Simulation summary

Q: What does DFT (PBEsol) give for Rb4MgP2 [R-3m, no. 166]?
A: The lowest q = 0 optical phonon frequency ν_opt (minus sign if imaginary) is 38.03 cm^-1.